First-principles data

## LaGa2Al (C2/m)
r²SCAN results
energy above the convex hull: 0.0 meV per atom
E_coh per atom: 3.97 eV per atom
electronic density of states at the Fermi level N(EF): 0.16 per eV per atom
γ_band: 1.52 mJ/(mol K²)
density ρ: 5.83 g cm⁻³

## La₃Ir₂Zn₃ (Cmcm)
r²SCAN results
energy above the convex hull: 25 meV per atom
E_coh per atom: 4.39 eV per atom
electronic density of states at the Fermi level N(EF): 0.70 per eV per atom
γ_band: 13.12 mJ/(mol K²)
density ρ: 9.12 g cm⁻³
formation energy E_f calculated with spin–orbit coupling (SOC): -0.576 eV per atom

## Au₄Bi₃Sb (Pm3̄m)
r²SCAN+rVV10 results
energy above the convex hull: 44 meV per atom
E_coh per atom: 3.18 eV per atom
electronic density of states at the Fermi level N(EF): 0.48 per eV per atom
γ_band: 9.12 mJ/(mol K²)
density ρ: 13.03 g cm⁻³

## Sc₄TiSb₅ (001) surface (I4/mmm), 14.4 Å film
PBEsol+DMFT results
linear specific heat coefficient γ: 8.04 mJ/(mol K²)